Calculated properties

sodium lutetium bismuth sulfide (Na$_{2}$LuBiS$_{4}$) (space group P2/m, monoclinic) by r2SCAN+rVV10 => unit cell volume 179.2 Å³, number of formula units Z 1